Computed values

According to r2SCAN+U shifted to the HSE06 gap, Mg2Nb2MoO8 (C2/c) has a refractive index at 589 nm (at 23° from c) of 2.06, a refractive index at 589 nm (along b) of 2.39 and a refractive index at 589 nm (at 22° from a) of 2.14.